DFT results

Compound; Symmetry; Functional; Unit cell volume (Z = 4) [Å³]; Volume per atom [Å³]
KY(TeO3)2; Pnma; r2SCAN; 702.4; 17.56